Calculated properties

r2SCAN+U with spin–orbit coupling gives NiSrTeO6 in P312, #149 (remark: The holes are so heavy that they may hop rather than move in bands, which the calculation assumes) an equilibrium electron-hole pair density of the undoped crystal at 900 K of 1e+16 cm⁻³.